Simulation summary

Sr2Pd3InAs4 (P-4m2) by DFT (r2SCAN) -> atomic volume 21.2 Å3/atom